Crystal & Space group & Functional & Colour parameter L* & a* & Yellowness (b*) & C* \\
\hline
AgGa$_9$Al$_2$ & C2/m, no. 12 & r²SCAN & 93 & 0.00 & -1 & 1 \\
CaMnCoP$_2$ & I$\bar{4}$m2, no. 119 & r²SCAN & 72 & 3 & 8 & 9 \\
FeNi$_9$Al$_2$ & P4/mmm, no. 123 & r²SCAN & 86 & -2 & 3 & 4 \\
Cu$_2$Si & Cm, no. 8 & r²SCAN & 85 & -2 & 1 & 2 \\
IrPt$_7$ & Fm$\bar{3}$m, no. 225 & r²SCAN & 91 & -1 & 3 & 3 \\
Mg$_6$Pd$_2$Zn & P$\bar{3}$m1, no. 164 & r²SCAN & 89 & -2 & 2 & 2 \\
Ca2RuSi2 & C2/m & r²SCAN & 71 & 0.00 & -2 & 2 \\
HfTiInC & P$\bar{6}$m2, no. 187 & r²SCAN & 76 & -1 & 4 & 4 \\
AgBi$_2$PtO$_6$ & R3, no. 146 & r²SCAN & 57 & -1 & -2 & 2 \\
Ti$_4$C$_3$P & R$\bar{3}$m, no. 166 & r²SCAN & 74 & 0.00 & -1 & 1 \\
Mg3Pt2Ga3 & Cmcm & r²SCAN & 87 & -3 & 12 & 13 \\
Y2Ir9B6 & P6/mmm & r²SCAN & 70 & 1 & -3 & 3 \\